First-principles data

LDA predicts that the (001) face of Ba2Se3 (barium selenide) (P-1) (film 13.0 angstroms in thickness) (remark: doubtful: it includes the strain energy of another functional's geometry) has a specific surface energy of 0.37 J m-2.